Simulation summary

| Compound | Space group | Case | Theory | Result | observed |
|---|---|---|---|---|---|
| orthorhombic indium monoiodide | Cmcm | - | r²SCAN | formation enthalpy -0.54 eV per atom | formation enthalpy -116.3 kJ/mol (298 K) |
| tetragonal KBiOSe | P4/nmm | - | HSE | calculated bandgap energy 1.31 eV | - |
| wurtzite magnesium telluride | - | - | r2SCAN+rVV10 | electron band mass 0.20 m_e | - |
| wurtzite-derived magnesium germanium nitride | - | - | r²SCAN | magnetic moment per atom 0.00 μB per atom | - |
| B2 ScAg | - | - | GGA-PBE | electronic density of states near the Fermi level (within about 0.2 eV) 0.871 states/eV per atom; Fermi-surface average of vF 4.291 10⁵ m/s | - |
| monoclinic Ba5I8Cl2 | C2/m | - | GGA-PBE | V/N 49.0 Å³/atom | - |
| fcc metallic lead | - | - | r²SCAN | electronic density of states near the Fermi level (within about 0.2 eV) 0.482 states/eV per atom; Fermi-surface average of vF 14.66 10⁵ m/s | - |
| Mn3CrS4 | Pm | - | r2SCAN+rVV10 | magnetic moment per atom 0.12 μB per atom | - |
| orthorhombic Mg3Pd | Pnma | - | GGA-PBE | bulk modulus B0 55 GPa | - |
| Sr4Cu3Zn | R3m | - | r²SCAN | formation enthalpy -0.11 eV per atom | - |
| GaBNP | P3m1 | +2.4% biaxial strain in the (0001) plane | MACE-MPA-0+D3(BJ) (machine-learned potential) | strain energy Es 10.44 meV atom⁻¹; mean biaxial stress (tension positive) 5.738 GPa | - |
| tetragonal Mg6SbPN2 | P4/mmm | carriers: both | a calculation of masses (PBEsol's bands fitted to HSE06's, with spin-orbit coupling) | minimum same-k energy spacing from the lowest conduction band to the next near the conduction band minimum in HSE06 0.00 eV; average hole effective mass (HSE06) 0.27 m_e; minimum effective mass of holes over all directions at the HSE06 level 0.12 m_e; maximum effective mass of holes over all directions with the HSE06 hybrid functional 0.68 m_e; valence-band DOS effective mass md* from HSE06 0.34 m_e; assured valence-band density of states effective mass at the HSE06 level 0.34 m_e | - |